When Sc2YN3 (space group I4/mmm) is calculated with PET-OMAD-S (machine-learned potential), the volume of the conventional unit cell is 147.4 Å³, the number of formula units Z is 2 and the volume per atom is 12.28 Å³.
We ran r2SCAN+D3(BJ) on LiCa2PO (space group P4/mmm) and found that its volume of the conventional unit cell is 84.64 Å³ and its number of formula units Z is 1.
When Bi2Se (space group P-3m1) is calculated with PET-OMat-S+D3(BJ) (machine-learned potential), the volume of the conventional unit cell is 279.6 Å³, the number of atoms in the cell is 9 and the volume per atom is 31.06 Å³.
We ran r2SCAN on Ca4H6BrCl (space group C2/m) and found that its volume of the conventional unit cell is 349.4 Å³ and its number of atoms in the cell is 24.
When HfO2 (space group Pnma) is calculated with r2SCAN0, the volume of the conventional unit cell is 167.4 Å³ and the number of formula units Z is 4.
When KIrSe2 (space group P-3m1) is calculated with SevenNet-l3i5 (machine-learned potential), the volume of the conventional unit cell is 97.09 Å³ and the number of formula units Z is 1.
We ran r2SCAN on MgAl2GeN4 (space group I-42m) and found that its volume of the conventional unit cell is 176.6 Å³ and its number of atoms in the cell is 16.
We ran WC on Nb5Bi (space group Cmmm) and found that its volume of the conventional unit cell is 225.3 Å³, its number of atoms in the cell is 12 and its volume per atom is 18.77 Å³.
We ran rVV10 on 1T-TaSe2 (space group P-3m1) and found that its volume of the conventional unit cell is 68.26 Å³ and its number of formula units Z is 1.
We ran optB86b-vdW on Cs2PdBr4 (space group P4/mmm) and found that its volume of the conventional unit cell (Z = 1) is 283.6 Å³.
When Heusler TiRu2Si is calculated with PET-MAD-S 1.6 (machine-learned potential), the volume of the conventional unit cell is 211.9 Å³ and the number of atoms in the cell is 16.
When Bi4P2Se3 (space group P-3m1) is calculated with rVV10, the volume of the conventional unit cell is 253.7 Å³ and the number of formula units Z is 1.
When Ni2HgGe (space group Fm-3m) is calculated with MACE-MPA-0 (machine-learned potential), the volume of the conventional unit cell (Z = 4) is 232.3 Å³.
We ran r2SCAN+rVV10 on Ti2SeS3 (space group P3m1) and found that its volume of the conventional unit cell is 119.8 Å³ and its number of formula units Z is 1.
We ran BEEF-vdW on CsKAgSb (space group P2_1/m) and found that its volume of the conventional unit cell (Z = 2) is 325.2 Å³.
We ran Stillinger-Weber (force field) on ZnCdHg2SeS2Te (space group Pm) and found that its volume of the conventional unit cell is 210.6 Å³ and its number of atoms in the cell is 8.